Computed values

compound; space group; theory; theoretical electronic band gap Eg in the nonpolar reference state [eV]
orthorhombic LaBaON; Pca21, #29; r²SCAN; 1.18